| formula | symmetry | theory | result |
|---|---|---|---|
| intermetallic Ta4Mo3Cr | #123 | r2SCAN meta-GGA | mean Bader charge (Ta) 0.50 e; mean Bader charge (Mo) -0.59 e; mean Bader charge (Cr) -0.25 e |
| Mg2SBr2 | R-3m | r2SCAN+rVV10 | mean Bader charge (Mg) 1.71 e; mean Bader charge (S) -1.72 e; mean Bader charge (Br) -0.85 e |
| double perovskite Sr2YbRuO6 | - | r2SCAN meta-GGA | mean Bader charge (Sr) 1.62 e; mean Bader charge (Yb) 2.11 e; mean Bader charge (Ru) 2.15 e; mean Bader charge (O) -1.25 e |
| YNiAl4 | Pmma | r2SCAN meta-GGA | mean Bader charge (Y) 1.45 e; mean Bader charge (Ni) -3.93 e; mean Bader charge (Al) 0.62 e |
| barium cobalt chloride (BaCo2Cl6) | #15 | r2SCAN+U+rVV10 | mean Bader charge (Ba) 1.63 e; mean Bader charge (Co) 1.23 e; mean Bader charge (Cl) -0.68 e |
| intermetallic CaPt2Al2 | #139 | r2SCAN meta-GGA | mean Bader charge (Ca) 1.45 e; mean Bader charge (Pt) -2.70 e; mean Bader charge (Al) 1.97 e |
| La6Ge2PN | #14 | r2SCAN+rVV10 | mean Bader charge (La) 1.25 e; mean Bader charge (Ge) -1.92 e; mean Bader charge (P) -1.81 e; mean Bader charge (N) -1.83 e |
| Ba6Si2I3Br | #12 | r2SCAN+rVV10 | mean Bader charge (Ba) 1.28 e; mean Bader charge (Si) -2.11 e; mean Bader charge (I) -0.86 e; mean Bader charge (Br) -0.87 e |
| Sr2MgIr3As4 | P-4m2 | r2SCAN meta-GGA | mean Bader charge (Sr) 1.40 e; mean Bader charge (Mg) 1.61 e; mean Bader charge (Ir) -0.83 e; mean Bader charge (As) -0.48 e |
| intermetallic Zr3MoAl8 | #160 | r2SCAN meta-GGA | mean Bader charge (Zr) 1.03 e; mean Bader charge (Mo) -0.48 e; mean Bader charge (Al) -0.33 e |
| strontium silver fluoride (SrAgF6) | #2 | r2SCAN meta-GGA | mean Bader charge (Ag) 1.78 e; mean Bader charge (Sr) 1.78 e; mean Bader charge (F) -0.59 e |
| intermetallic La5Ag4In | #123 | r2SCAN meta-GGA | mean Bader charge (La) 1.29 e; mean Bader charge (Ag) -1.30 e; mean Bader charge (In) -1.24 e |
| Sc6GeSe2S3 | C2/m | r2SCAN meta-GGA | mean Bader charge (Sc) 1.62 e; mean Bader charge (Ge) -1.94 e; mean Bader charge (Se) -1.45 e; mean Bader charge (S) -1.62 e |
| intermetallic ErCoSn | #62 | r2SCAN meta-GGA | mean Bader charge (Er) 1.50 e; mean Bader charge (Co) -0.60 e; mean Bader charge (Sn) -0.90 e |
| zirconium lead oxide (Zr3PbO) | #63 | r2SCAN meta-GGA | mean Bader charge (Zr) 1.07 e; mean Bader charge (Pb) -1.70 e; mean Bader charge (O) -1.50 e |
| intermetallic WFe4Rh | #216 | r2SCAN meta-GGA | mean Bader charge (W) 0.57 e; mean Bader charge (Fe) 0.01 e; mean Bader charge (Rh) -0.62 e |